Computed values

r2SCAN run on rhombohedral Al9Si8Te8 (#166) finished: net magnetic moment = 0.00 μB per formula unit
r²SCAN+rVV10 run on rhombohedral Ru4Te7Se (#146) finished: magnetic moment = 0.00 μB/formula unit
r2SCAN run on cubic Cs2Ba2Te3 (#199) finished: magnetic moment = 0.00 μB per formula unit
r²SCAN+rVV10 run on trigonal RaMg2Sb2 (#164) finished: magnetic moment = 0.00 μB per formula unit
r2SCAN run on Hf4OsIrGe2 (Amm2) finished: net magnetic moment = 0.00 μB per formula unit
r2SCAN run on MnNb6O4 (P4/mmm) finished: total magnetic moment per formula unit = 0.00 μB
r²SCAN+rVV10 run on Cs8NiAu8I15Br8 (P1) (remark: the magnetic order is undecided) finished: magnetic moment = 1.57 μB/formula unit
r2SCAN run on HfBe2 (P63/mmc) finished: total spin moment per formula unit = 0.00 μB
r²SCAN+rVV10 run on tetragonal PmP2O6Br (#96) (remark: 4f moments left out) finished: net magnetic moment = 0.00 μB/formula unit
r²SCAN+U run on Li2CeVO4 (I-4m2) finished: magnetic moment per formula unit = 0.00 μB
BEEF-vdW run on tetragonal Ta2RhAuCo2Cd2 (#115) (remark: another spin order may be lower) finished: total spin moment = 1.18 μB/formula unit
r2SCAN run on hexagonal Os2Ir7C (#187) finished: total magnetic moment per formula unit = 0.00 μB
r2SCAN run on hexagonal Ti5Ta3Al2B8C2 (#194) finished: magnetic moment = 0.00 μB per formula unit
r2SCAN run on rock-salt CdS finished: net moment m per formula unit = 0.00 μ_B
r2SCAN run on Na2CO3 (P63/mmc) finished: magnetic moment = 0.00 μB per formula unit
r²SCAN+rVV10 run on CaCuGaP2 (P3m1) finished: magnetic moment per formula unit = 0.00 μB
r2SCAN run on kotoite-type Ni3(BO3)2 finished: net moment = 0.00 μB/formula unit
r2SCAN run on orthorhombic CaAgCd (#62) finished: magnetic moment = 0.00 μB per formula unit
r²SCAN+rVV10 run on rhombohedral GeSb2Se4 (#166) finished: total magnetic moment = 0.00 μB/formula unit
HSEsol run on triclinic Y4OsBrCl3 (#2) finished: total magnetic moment = 0.00 μB/formula unit
r²SCAN+U run on triclinic Y24Cu7CoO48 (#2) (remark: the magnetic order is undecided) finished: magnetic moment = 2.00 μB/formula unit
r²SCAN+rVV10 run on tetragonal Cu6Pd3Te5 (#139) finished: net moment m per formula unit = 0.00 μ_B
PBE run on MnPdF6 (R-3) finished: magnetic moment = 0.00 μB per formula unit
PBEsol run on RbRuO3 (P21/c) (remark: not the ground state; doubtful) finished: net magnetisation = 0.2 μB per formula unit